CaCu2Al2 (space group I4/mmm) by DFT-r2SCAN → formation energy per atom -0.22 eV atom⁻¹